DFT results

According to r2SCAN+rVV10 shifted to the HSE06 gap, triclinic NbSbF10 [P-1] has an absorption threshold for vertical transitions at α = 1 μm⁻¹ of 7.16 eV, a theoretical optical absorption onset relative to Eg of 0.14 eV, an absorption threshold for vertical transitions at α = 10 μm⁻¹ of 7.89 eV, a direct optical absorption coefficient α at λ = 589 nm of 0.00 per μm and an ideal PCE at 0.5 μm absorber thickness (direct transitions only) of 0.0 %. At the r2SCAN+rVV10 shifted to the HSE06 gap level, Ra2ThS4 [Pbam] shows an absorption threshold for vertical transitions at α = 1 μm⁻¹ of 3.85 eV, a theoretical optical absorption onset relative to Eg of 0.38 eV, an absorption threshold for vertical transitions at α = 10 μm⁻¹ of 4.20 eV, a direct optical absorption coefficient α at λ = 589 nm of 0.00 per μm and an ideal PCE at 0.5 μm absorber thickness (direct transitions only) of 0.4 %. According to r2SCAN shifted to the HSE06 gap, ErTaO4 [C2/c] (remark: 4f levels left out) has an absorption threshold for vertical transitions at α = 1 μm⁻¹ of 6.04 eV, a theoretical optical absorption onset relative to Eg of 0.28 eV, an absorption threshold for vertical transitions at α = 10 μm⁻¹ of 6.26 eV, a direct optical absorption coefficient α at λ = 589 nm of 0.00 per μm and an ideal PCE at 0.5 μm absorber thickness (direct transitions only) of 0.0 %. According to r2SCAN shifted to the HSE06 gap, tetragonal Ag2AlBS4 [I-4] has an absorption threshold for vertical transitions at α = 1 μm⁻¹ of 3.59 eV, a theoretical optical absorption onset relative to Eg of 0.36 eV, an absorption threshold for vertical transitions at α = 10 μm⁻¹ of 4.10 eV, a direct optical absorption coefficient α at λ = 589 nm of 0.00 per μm and an ideal PCE at 0.5 μm absorber thickness (direct transitions only) of 1.0 %. At the r2SCAN shifted to the HSE06 gap level, CsLiPuO3 [P21/m] shows an absorption threshold for vertical transitions at α = 1 μm⁻¹ of 2.90 eV, a theoretical optical absorption onset relative to Eg of 0.21 eV, a direct optical absorption coefficient α at λ = 589 nm of 0.00 per μm and an ideal PCE at 0.5 μm absorber thickness (direct transitions only) of 5.3 %. At the r2SCAN+rVV10 shifted to the HSE06 gap level, rhombohedral LaBr2F [R3m] shows an absorption threshold for vertical transitions at α = 1 μm⁻¹ of 5.11 eV, a theoretical optical absorption onset relative to Eg of 0.21 eV, an absorption threshold for vertical transitions at α = 10 μm⁻¹ of 5.39 eV, a direct optical absorption coefficient α at λ = 589 nm of 0.00 per μm and an ideal PCE at 0.5 μm absorber thickness (direct transitions only) of 0.0 %. At the r2SCAN+rVV10 shifted to the HSE06 gap level, triclinic AgGaI3Br [P1] shows an absorption threshold for vertical transitions at α = 1 μm⁻¹ of 3.54 eV, a theoretical optical absorption onset relative to Eg of 0.07 eV, an absorption threshold for vertical transitions at α = 10 μm⁻¹ of 3.84 eV, a direct optical absorption coefficient α at λ = 589 nm of 0.00 per μm and an ideal PCE at 0.5 μm absorber thickness (direct transitions only) of 1.1 %. At the r2SCAN+U shifted to the HSE06 gap level, manganite (manganese(III) oxide hydroxide) shows an absorption threshold for vertical transitions at α = 1 μm⁻¹ of 3.34 eV, a theoretical optical absorption onset relative to Eg of 0.10 eV, an absorption threshold for vertical transitions at α = 10 μm⁻¹ of 3.52 eV, a direct optical absorption coefficient α at λ = 589 nm of 0.00 per μm and an ideal PCE at 0.5 μm absorber thickness (direct transitions only) of 2.1 %.